Computed values

Calculations on Lu2U4O13 [C2/m, no. 12] with r²SCAN yield a volume of the conventional unit cell of 454.1 Å³ and a number of atoms in the cell of 38.
With PBE+D3, we obtain for hcp magnesium metal [P63/mmc, no. 194] a volume of the conventional unit cell of 44.06 Å³ and a number of atoms in the cell of 2.
Calculations on CsCl-type VRu with PET-OMat-S (machine-learned potential) yield a volume of the conventional unit cell (Z = 1) of 27.16 Å³.
With PBEsol, we obtain for Zn4SSe3 [Pm, no. 6] (remark: doubtful: it relaxed to a cell whose proportions differ from the given one's by over 8%) a volume of the conventional unit cell of 172.1 Å³ and a number of formula units Z of 1.
With rVV10, we obtain for Nb3WS8 [C2/m, no. 12] a volume of the conventional unit cell (Z = 2) of 466.7 Å³ and a volume per atom of 19.45 Å³.
With HSE06, we obtain for ScInBiO2 [I4mm, no. 107] a volume of the conventional unit cell of 183.2 Å³ and a number of atoms in the cell of 10.
With PET-OMat-S (machine-learned potential), we obtain for In2Ga2Al3N7 [R3m] a volume of the conventional unit cell (hexagonal axes, Z = 3) of 522.8 Å³.
Calculations on Ga2GeSe [Pna21, no. 33] with HSE06 yield a volume of the conventional unit cell of 384.6 Å³ and a number of formula units Z of 4.
Calculations on GeSiO4 [P21/c, no. 14] with PBE yield a volume of the conventional unit cell of 106.5 Å³ and a number of formula units Z of 2.
Calculations on Ni2MnIn [Fm-3m, no. 225] with revPBE yield a volume of the conventional unit cell of 228.2 Å³, a number of formula units Z of 4 and a volume per atom of 14.26 Å³.
With PET-OMat-S (machine-learned potential), we obtain for Pb3SSe2 [Immm, no. 71] a volume of the conventional unit cell of 348.5 Å³ and a number of formula units Z of 2.
With HSE06+D3(BJ), we obtain for AuCdI3 [C2/m, no. 12] a volume of the conventional unit cell of 661.5 Å³, a number of atoms in the cell of 20 and a volume per atom of 33.08 Å³.